Within r2SCAN, CaY2Mg2 in Cmcm is found to have a Fermi-level DOS projected onto Ca 3d orbitals (per eV per Ca atom) of 0.55 and a Fermi-level DOS projected onto Y 4d orbitals (per eV per Y atom) of 1.25. Within r2SCAN, Y4C2BiSb in No. 187 is found to have a Fermi-level DOS projected onto Y 4d orbitals (per eV per Y atom) of 0.37, a Fermi-level DOS projected onto C 2p orbitals (per eV per C atom) of 0.018, a Fermi-level DOS projected onto Bi 6s orbitals (per eV per Bi atom) of 0.010, a Fermi-level DOS projected onto Bi 6p orbitals (per eV per Bi atom) of 0.36, a Fermi-level DOS projected onto Sb 5s orbitals (per eV per Sb atom) of 0.008 and a Fermi-level DOS projected onto Sb 5p orbitals (per eV per Sb atom) of 0.37.